{"compound": "CaMg₂Ga₄", "space_group": "C2/c", "method": "r2SCAN", "C11 [GPa]": 128, "C12 [GPa]": 33.3, "C13 [GPa]": 27.7, "C22 [GPa]": 78.3, "C23 [GPa]": 33.4, "C33 [GPa]": 89.6}
{"compound": "Ta₅B₃", "space_group": "I4/mmm", "method": "r2SCAN", "calculated energy gap [eV]": 0.0}